{"compound": "RbTlZrS3", "space_group": "P21/m", "method": "r²SCAN+rVV10", "distance between the nearest zirconium and sulfur atoms [angstrom]": 2.43, "distance between the nearest thallium and sulfur atoms [angstrom]": 2.90, "distance between the nearest rubidium and sulfur atoms [angstrom]": 3.18}
{"compound": "Ca4Zn2Al", "space_group": "R-3m", "method": "DFT-HSE06", "formation energy from the elements [eV/atom]": -0.13}
{"compound": "Ag1 H2 P1 S4", "space_group": "P1", "method": "DFT-r2SCAN", "Bader volume averaged over Ag sites [Å^3]": 23.0, "Bader volume averaged over P sites [Å^3]": 10.1, "Bader volume averaged over H sites [Å^3]": 6.8, "Bader volume averaged over S sites [Å^3]": 29.2}
{"compound": "amorphous La0.1818Si0.1818O0.6364", "system": "C_i, mean of the individual site values", "method": "DFT-HSE06", "remark": "this method missed its lab check; a learned potential made the glass", "vertical CTL (-4 → -3) vs. VBM [eV]": 2.70, "EC − Et, vertical transition -4 → -3 [eV]": 3.13}
{"compound": "Na3GaF6", "space_group": "R-3", "method": "DFT-r2SCAN", "E above hull [meV/atom]": 13, "E_coh per atom [eV/atom]": 4.15, "calculated density [g/cm³]": 3.36}
{"compound": "iron(III) bromide (FeBr3)", "space_group": "R-3", "system": "at 2 GPa", "method": "HISS", "calculated band gap [eV]": 2.90}
{"compound": "RhAsSe", "space_group": "P213", "method": "SCAN0", "calculated band gap [eV]": 2.47}
{"compound": "Br2 F1 Ho1", "space_group": "Cmcm", "method": "r²SCAN+rVV10", "atomic volume [Å^3/atom]": 26.4}
{"compound": "zinc-blende GeSi", "space_group": "F-43m", "system": "Cd_Ge", "method": "r²SCAN with HSE06 band edges", "zero-phonon line for electron capture in charge state 0 [eV]": 0.73, "reorganization energy for electron capture by the q = 0 defect [eV]": 0.15, "average phonon energy ⟨ħω⟩ for electron trapping at a defect of charge 0 [meV]": 36, "Huang–Rhys factor (lower bound) for electron capture in the 0 charge state": 4.1, "classical electron capture barrier ΔEb (initial charge 0) [eV]": 0.56, "emission peak energy for radiative electron capture in charge state 0 [eV]": 0.58}
{"compound": "TiPd2Pt3", "space_group": "Cmmm", "method": "DFT-r2SCAN", "calculated band gap [eV]": 0.00}
{"compound": "indium phosphate (InPO4)", "space_group": "I-4", "method": "HSE12s", "electron effective mass m* [m_0]": 0.59}
{"compound": "Co1 Fe6", "space_group": "R-3m", "method": "DFT-r2SCAN", "modulus of rigidity [GPa]": 66}
{"compound": "I4 Li1 Rh1", "space_group": "C2/m", "method": "r²SCAN+rVV10", "E above hull [meV/atom]": 34, "E_coh per atom [eV/atom]": 2.87, "calculated density [g/cm³]": 5.71, "formation energy per atom including spin-orbit coupling [eV/atom]": -0.645}
{"compound": "RuO(PO4)", "space_group": "C2/c", "method": "DFT-r2SCAN", "hole eff. mass (3° from c) [m_0]": 0.43, "hole eff. mass (3° from bc-plane normal) [m_0]": 6.2, "mh* along b [m_0]": 8.9}
{"compound": "Ag1 Ca2 S4 Sc1", "space_group": "P2/m", "system": "[100] axis strained uniaxially by +2.4%", "method": "HSE03", "calculated direct gap Eg,dir [eV]": 1.841}
{"compound": "Ba7CaIr2O12", "space_group": "R32", "system": "(11-20) surface, ending in 2 Ba over 2 O", "method": "DFT-r2SCAN", "remark": "The ionisation energy lies outside the usual range, so it may be wrong", "average surface energy of the two slab faces [J/m2]": 0.75, "average isotropic surface stress (positive = tensile) [N/m]": 0.8}
{"compound": "CrSn2F11", "space_group": "Iba2", "method": "r²SCAN+U", "me* along b [m_0]": 2.2, "electron effective mass along c [m_0]": 7.4, "effective mass of electrons along the crystallographic a axis [m_0]": 7.6}
{"compound": "Ba8 Br4 P3 Sb1", "space_group": "R-3m", "method": "r²SCAN+rVV10", "main component Vzz of the EFG tensor at Sb [×10²¹ V/m²]": 5.27, "quadrupole asymmetry parameter for antimony": 0.00, "absolute value of the nuclear quadrupole coupling constant of antimony [MHz]": 69.2, "highest Sb NQR frequency [MHz]": 20.8, "main component Vzz of the EFG tensor at P [×10²¹ V/m²]": 1.28, "quadrupole asymmetry parameter for phosphorus": 0.46}
{"compound": "Ba2 Pd5 Zn12", "space_group": "R-3m", "method": "DFT-r2SCAN", "width of the hyperbolic frequency range [eV]": 0.00, "⟨ε2^inter⟩ (800–2500 nm)": 51}
{"compound": "LiZn(CO3)(OH)", "space_group": "Pmn2_1", "system": "Li_Zn", "method": "r²SCAN with HSE06 band edges", "remark": "further charges may be stable", "zero-phonon line for electron capture in charge state 0 [eV]": 3.77, "reorganization energy for electron capture by the q = 0 defect [eV]": 1.22, "average phonon energy ⟨ħω⟩ for electron trapping at a defect of charge 0 [meV]": 108, "Huang–Rhys factor (lower bound) for electron capture in the 0 charge state": 11.3, "classical electron capture barrier ΔEb (initial charge 0) [eV]": 1.33, "emission peak energy for radiative electron capture in charge state 0 [eV]": 2.55}
{"compound": "Se2 Ta5", "space_group": "I4/mmm", "method": "r²SCAN+rVV10", "interband ε2 at 0.5 eV": 41, "interband ε2 at 0.75 eV": 30, "interband ε2 at 1 eV": 25, "interband ε2 at 1.25 eV": 22, "interband ε2 at 1.5 eV": 27, "interband ε2 at 2 eV": 18}
{"compound": "Ba2 Ga1 Mg3 Sn4", "space_group": "P-4m2", "method": "DFT-r2SCAN", "interband ε2 at 3 eV": 17, "interband ε2 at 5 eV": 4.9}
{"compound": "Cu2 Se2 Sn1 Te1", "space_group": "Imm2", "method": "DFT-HSE06", "remark": "doubtful", "calculated band gap [eV]": 0.53}
{"compound": "Au3 Ho3 Sb4", "space_group": "I-43d", "method": "DFT-HSE06", "remark": "4f levels left out", "calculated direct gap Eg^dir [eV]": 1.14, "calculated band gap including spin-orbit coupling [eV]": 0.87, "calculated minimum direct band gap with spin-orbit coupling [eV]": 1.02}
{"compound": "Sr2PdGa3", "space_group": "Pmm2", "method": "DFT-r2SCAN", "ρλ along the worst axis [×10⁻¹⁶ Ω m²]": 18.9}
{"compound": "RbInCl2F2", "space_group": "P4/mmm", "method": "r²SCAN+rVV10", "Cl 3p PDOS per atom integrated over occupied states": 5.6, "mean energy of the filled chlorine 3p states measured from the valence band edge [eV]": -0.68, "F 2p PDOS per atom integrated over occupied states": 5.6, "mean energy of the filled fluorine 2p states measured from the valence band edge [eV]": -2.50}
{"compound": "MgHg4SeTe4", "space_group": "Imm2", "system": "at 1 GPa", "method": "DFT-PBEsol", "softest optical mode frequency at q = 0 (negative if unstable) [cm^-1]": 13.78}
{"compound": "Pb2EuS3", "space_group": "P-3m1", "method": "r²SCAN+rVV10", "mean Bader charge on lead atoms [e]": 1.05, "mean Bader charge on europium atoms [e]": 1.50, "mean Bader charge on sulfur atoms [e]": -1.20}
{"compound": "Mg4 Pt15 Sn1", "space_group": "P4/mmm", "method": "DFT-r2SCAN", "DOS at EF with SOC [per eV per atom]": 0.87}
{"compound": "Ca2 Mn1 O6 Sb1", "space_group": "P-1", "method": "r²SCAN+U", "dE_g/dP [meV/GPa]": -22.9, "calculated bandgap volume deformation potential αV [eV]": 3.48, "calculated direct-gap volume deformation potential aV [eV]": 2.90, "logarithmic volume derivative of the magnetic moment": 0.20, "bulk modulus (K) [GPa]": 152}
{"compound": "S3 Se1 Zr2", "space_group": "Pmn2_1", "system": "absolute temperature 300 K", "method": "r²SCAN+rVV10", "a-axis lattice thermal conductivity of a single 100 nm grain [W/m·K]": 6.3, "lattice thermal conductivity κL of an individual 100 nm crystallite along the b axis [W/m·K]": 5.1, "phonon thermal conductivity in the c direction inside one 100 nm grain [W/m·K]": 1.1}
{"compound": "P4/nmm SnO(001) on F-43m CdSe(100)", "method": "r²SCAN+rVV10", "work of separation (WoS) [J/m2]": 0.270, "shortest distance across the interface [angstrom]": 3.07, "interface dipole potential step ΔV [eV]": -0.839}